DFT results

| Crystal | Space group | Method | Result | observed |
|---|---|---|---|---|
| monoclinic CsAuPSeS2 | No. 12 | r²SCAN+rVV10 | heat capacity at constant volume (50 K) 61.8 J/(mol K); heat capacity at constant volume (100 K) 91.2 J/(mol K); heat capacity at constant volume (200 K) 121.2 J/(mol K); heat capacity at constant volume (298 K) 133.8 J/(mol K); heat capacity at constant volume (600 K) 145.2 J/(mol K); heat capacity at constant volume (1000 K) 148.2 J/(mol K) | - |
| spinel CdGa2O4 | Fd-3m | harmonic phonons in HSE06 (as a correction to r²SCAN's) | phonon entropy at 298 K calculated with the HSE06 hybrid functional 135.8 J/(mol K); harmonic vibrational specific heat Cv at T = 298 K calculated with HSE06 135.1 J/(mol K); ω_upper/ω_lower of the lowest phonon gap (HSE06, 1 if none) 1.02; highest Γ-point phonon frequency without LO-TO splitting (HSE06) 726 cm-1; wavenumber of the largest imaginary mode at the HSE06 level (written as negative, 0 if absent) 0 cm-1; lowest zone-center optical phonon frequency (HSE06, imaginary shown as negative) 135 cm-1 | heat capacity = 138.5 J/(mol K) (298 K) |